First-principles data

| Compound | Symmetry | Theory | Remark | Result |
|---|---|---|---|---|
| Co4Cu3Al7 | P3m1 | MACE-MPA-0 (machine-learned potential) | - | volume of the conventional unit cell (14 atoms) 182.2 Å³ |
| La2Nb3Si4 | P2_1/c | r²SCAN | - | volume of the conventional unit cell 351.7 Å³; number of formula units Z 2 |
| Ag2FeSnS4 | Pmn2_1 | PBEsol | not the ground state | volume of the conventional unit cell (16 atoms) 351.3 Å³ |
| HgZn4S3Se2 | Imm2 | PBEsol | - | volume of the conventional unit cell 431.1 Å³; number of formula units Z 2; volume per atom 21.55 Å³ |
| MnAl2Pd9 | P-3m1 | r²SCAN | - | volume of the conventional unit cell 175.5 Å³; number of atoms in the cell 12; volume per atom 14.63 Å³ |
| Ti3IrC2 | P63/mmc | r²SCAN | - | volume of the conventional unit cell 142.4 Å³; number of formula units Z 2; volume per atom 11.87 Å³ |
| CdZnTe2 | R3m | HSE06 | - | volume of the conventional unit cell (hexagonal axes, 24 atoms) 771.0 Å³; volume per atom 32.12 Å³ |
| SrCaS4 | P4/nbm | mBEEF | - | volume of the conventional unit cell 278.0 Å³; number of formula units Z 2; volume per atom 23.17 Å³ |
| Zn6TaV3O16 | Cm | PBEsol | - | volume of the conventional unit cell 587.4 Å³; number of atoms in the cell 52 |
| Heusler Ni2VSn | Fm-3m | LDA | - | volume of the conventional unit cell 205.3 Å³; number of atoms in the cell 16 |
| Li4HgAs2 | Ima2 | r²SCAN | - | volume of the conventional unit cell (Z = 4) 486.4 Å³ |
| Li2Mg2SbAs | P4mm | PBEsol+D3 | - | volume of the conventional unit cell 127.8 Å³; number of formula units Z 1 |